DFT results

When non-crystalline indium tin oxide (In0.51Sn0.49O1.745) is calculated with r2SCAN+rVV10 (remark: a learned potential made the glass), the S_vib at T = 300 K is 2.53 k_B per atom and the zero-point energy per atom is 64.7 meV atom⁻¹.

When non-crystalline Ta0.67Bi0.21Al0.06W0.06Ox is calculated with r2SCAN+rVV10 (remark: a learned potential made the glass), the S_vib at T = 300 K is 2.57 k_B per atom and the zero-point energy per atom is 69.4 meV atom⁻¹.

When a-Fe–Cr–Co–B (71 at.% Fe, 10 at.% Cr, 5 at.% Co and 14 at.% B) is calculated with r2SCAN (remark: a learned potential made the glass), the S_vib at T = 300 K is 3.21 k_B per atom and the zero-point energy per atom is 44.3 meV atom⁻¹.

When non-crystalline Sb–Se (42 at.% Sb and 58 at.% Se) is calculated with r2SCAN+rVV10 (remark: a learned potential made the glass), the S_vib at T = 300 K is 5.46 k_B per atom and the zero-point energy per atom is 21.5 meV atom⁻¹.

When non-crystalline Cu–Ti–Ni–N (63 at.% Cu, 14 at.% Ti, 7 at.% Ni and 16 at.% N) is calculated with r2SCAN (remark: a learned potential made the glass; the alloy has partly unmixed; some cells are partly ordered), the S_vib at T = 300 K is 3.56 k_B per atom and the zero-point energy per atom is 42.2 meV atom⁻¹.

When non-crystalline Si0.69Al0.2Zr0.11Ox is calculated with r2SCAN+rVV10 (remark: a learned potential made the glass), the S_vib at T = 300 K is 1.79 k_B per atom and the zero-point energy per atom is 97.9 meV atom⁻¹.

We ran r2SCAN+rVV10 on non-crystalline Si-O-N (N/(N+O) = 0.87) (remark: a learned potential made the glass) and found that its S_vib at T = 300 K is 1.20 k_B per atom and its zero-point energy per atom is 111 meV atom⁻¹.

We ran r2SCAN+rVV10 on non-crystalline Si–Sb–Te–Se (22 at.% Si, 12 at.% Sb, 27 at.% Te and 39 at.% Se) (remark: a learned potential made the glass) and found that its S_vib at T = 300 K is 4.88 k_B per atom and its zero-point energy per atom is 31.1 meV atom⁻¹.

When a-Mo–Si (63 at.% Mo and 37 at.% Si) is calculated with r2SCAN (remark: a learned potential made the glass), the S_vib at T = 300 K is 3.30 k_B per atom and the zero-point energy per atom is 42.7 meV atom⁻¹.

When non-crystalline Al0.58Si0.22Sr0.2Ox is calculated with r2SCAN+rVV10 (remark: a learned potential made the glass), the S_vib at T = 300 K is 1.96 k_B per atom and the zero-point energy per atom is 87.7 meV atom⁻¹.

When a-Ca–Ti–Zr–Ni (54 at.% Ca, 21 at.% Ti, 18 at.% Zr and 7 at.% Ni) is calculated with r2SCAN (remark: a learned potential made the glass; the alloy has partly unmixed), the S_vib at T = 300 K is 4.75 k_B per atom and the zero-point energy per atom is 24.9 meV atom⁻¹.

When non-crystalline Si–Te–Se (25 at.% Si, 40 at.% Te and 35 at.% Se) is calculated with r2SCAN+rVV10 (remark: a learned potential made the glass), the S_vib at T = 300 K is 4.86 k_B per atom and the zero-point energy per atom is 31.9 meV atom⁻¹.